DFT results

Ni3Sn4 in C2/m was studied in PBE, where its cell volume V (Z = 2) equals 256.9 Å³ and its volume per atom equals 18.35 Å³.
AlPdRhZr in F-43m was studied in r2SCAN, where its cell volume V equals 257.6 Å³ and its number of atoms in the cell equals 16.
Ge7O16Pb in P1 was studied in r2SCAN, where its cell volume V equals 736.3 Å³, its number of atoms in the cell equals 48 and its volume per atom equals 15.34 Å³.
Within PET-OMat-S (machine-learned potential), AgB2CoGd in I-4m2 is found to have a cell volume V of 130.2 Å³ and a number of atoms in the cell of 10.
ordered LaP0.8Sb0.2 in C2/m was studied in MACE-MPA-0 (machine-learned potential), where its cell volume V equals 582.5 Å³ and its number of atoms in the cell equals 20.
AlMoO7P in P21/c was studied in r2SCAN+rVV10, where its cell volume V equals 544.0 Å³ and its number of formula units Z equals 4.
O8Rb5Sc4 in Cmmm was studied in r2SCAN+rVV10, where its cell volume V equals 760.6 Å³, its number of formula units Z equals 2 and its volume per atom equals 22.37 Å³.
Within r2SCAN, AlKSi in P-3m1 is found to have a cell volume V (Z = 4) of 379.1 Å³.
Within PBEsol, ReO3-type O3W is found to have a cell volume V (4 atoms) of 54.65 Å³ and a volume per atom of 13.66 Å³.
Within PBEsol, AuSn3Ta12 in Fm-3 is found to have a cell volume V of 1151 Å³, a number of atoms in the cell of 64 and a volume per atom of 17.99 Å³.
SiSn2Ti3Zr3 in P-62m was studied in HSE06, where its cell volume V (9 atoms) equals 177.1 Å³ and its volume per atom equals 19.68 Å³.
Within r2SCAN+rVV10, C10H14B2CdCl4N2O4 in P-1 is found to have a cell volume V of 808.8 Å³ and a number of atoms in the cell of 74.
Within r2SCAN, N5Sc4Ta in I4/m is found to have a cell volume V of 220.8 Å³, a number of atoms in the cell of 20 and a volume per atom of 11.04 Å³.
Within PBE, chalcopyrite As2GeZn is found to have a cell volume V of 376.5 Å³ and a number of atoms in the cell of 16.
CrRhPtPd in P4mm was studied in r2SCAN, where its cell volume V equals 56.97 Å³ and its number of formula units Z equals 1.
Cs4MnSe4 in Ama2 was studied in r2SCAN+rVV10, where its cell volume V (Z = 4) equals 1390 Å³ and its volume per atom equals 38.61 Å³.